Simulation summary

We ran hybrid DFT (HSE06) on the In self-interstitial (In_i) in InGa3O6 (P-1, #2) (remark: further charges may be stable) and found that its transition level ε(2+/+) measured from the VBM is 3.40 eV, its transition level ε(2+/+) measured down from the CBM is 0.36 eV, its transition level ε(+/0) measured from the VBM is 3.73 eV and its transition level ε(+/0) measured down from the CBM is 0.03 eV.
We ran DFT (r2SCAN) on a (110)-oriented surface of Nb3Au2 (I4/mmm, #139) and found that its surface energy is 1.80 J/m2.
We ran r2SCAN+rVV10 on CuTeSeCl (P21/c) (at 300 K) and found that its single-grain lattice thermal conductivity κl (a axis, 100 nm grain) is 1.2 W/mK, its lattice thermal conductivity along the b axis within a single 100 nm grain is 1.1 W/mK and its intragrain lattice thermal conductivity along c for a grain size of 100 nm is 0.67 W/mK.
When Na8As2S (C2/m, #12) is calculated with DFT (r2SCAN), the magnitude of the S quadrupole coupling constant is 1.76 MHz and the highest-frequency S NQR line is 0.997 MHz.
When the RbYS2(10-14) (R-3m)/SiO2(10-10) (P3_221) heterointerface is calculated with r2SCAN+rVV10 with HSE06 band edges, the band offset VBM(RbYS2) − VBM(SiO2) is 4.48 eV and the band offset CBM(RbYS2) − CBM(SiO2) is -0.163 eV.
When La2C (Cmce, #64) is calculated with r2SCAN+rVV10, the mean Bader atomic volume of lanthanum is 32.4 Å3 and the mean Bader atomic volume of carbon is 17.8 Å3.
We ran DFT (r2SCAN) on La2Si4CN6 (Pnma, #62) (remark: has imaginary modes) and found that its min. phonon freq. (imag. as negative) is -91 cm⁻¹ and its high-frequency edge of the phonon DOS is 1033 cm⁻¹.
When Cs2TaOCl5 (I4mm, #107) is calculated with DFT (LDA), the harmonic mean of the directional hole effective masses is 1.325 mₑ.
We ran DFT (r2SCAN) on a (10-11)-oriented surface of Nb7Co6 (R-3m, #166) (outermost layer Nb, subsurface 2 Co) and found that its WF is 4.13 eV.
When ZrNbN2 (R-3m, #166) is calculated with DFT (r2SCAN), the shear modulus μ is 158.7 GPa and the Young's modulus E is 403 GPa.
We ran DFT (PBEsol) on the (001) surface of Hf3C2O (C2/m) and found that its surface energy is 2.13 J/m2.
We ran DFT (r2SCAN) on ZrGe2 (Cmcm, #63) and found that its E_form is -0.63 eV/atom.
We ran r2SCAN+rVV10 on a substitutional Sb impurity at the B site (Sb_B) in AgBC4N4 (P-43m, #215) (1-in-4 replacement) and found that its energy of substitution is 3.62 eV.
We ran DFT (PBEsol) on Zr2Ti2N3 (C2/m, #12) and found that its θD^el is 647.7 K.
We ran DFT (r2SCAN) on a neutral N monovacancy (V_N) in Sr3WN4 (Pmn2_1, #31) (under nitrogen-rich conditions) and found that its formation energy E_f is 3.07 eV.
When MgTa2Ir3 (P4/mmm, #123) is calculated with DFT (r2SCAN), the unscreened Drude plasma energy is 5.77 eV, the minimum unscreened ħω_p over polarizations is 5.04 eV, the lowest plasmon energy ħω_pl is 16.42 eV, the αs (opaque sample) is 41 %, the luminous transmittance of a 10 nm thick film is 21 % and the spectral width of the indefinite-permittivity range is 0.00 eV.